Computed values

- C11b FeAl2: PBEsol+DMFT at 600 K with a fixed double counting, paramagnetic paramagnet's gap by DMFT 0.0 eV, largest instantaneous local moment along one axis by DMFT 1.61 μB, paramagnet's largest lasting local moment along one axis by DMFT 0.11 μB